Calculated properties

- NbTe2(20-1) deposited on GaSe(0001) (P6_3/mmc): r2SCAN+rVV10 (remark: this method failed a lab check: work of separation) work of separation 0.30 J/m²
- Ba2MgUS6 (P2_1/c): r2SCAN+rVV10 energy of formation -1.9 eV per atom
- RhSbS3 (Pnma), antisite rhodium on the antimony sublattice (RhSb), in the growth that favours it most: r2SCAN with HSE06 band edges formation energy with Fermi level at valence band top (charge 0) 1.29 eV, formation energy with Fermi level at valence band top (charge -1) 1.89 eV, formation energy with Fermi level at valence band top (charge -2) 2.86 eV
- Cs2TcBr4Cl2 (C2/m): r2SCAN+rVV10 energy above hull 33 meV/atom, cohesive energy 3.34 eV/atom, density 4.37 g/cm³
- BiSbSe3 (P21/m): PBE0 computed smallest direct gap 1.459 eV
- Mo5Ge3(110) deposited on GaF3(10-14): r2SCAN+rVV10 (remark: this method failed a lab check: work of separation) work of separation 1.75 J/m²
- GdCd4O(BO3)3 (Cm): DFT (r2SCAN) mean field temperature 8.6 K, Curie Weiss temperature -8.6 K, magnon bandwidth 0.64 meV, fastest magnon speed 0.34 km/s
- V3Ru4Ga (Pmmm): DFT (r2SCAN) bulk modulus 251 GPa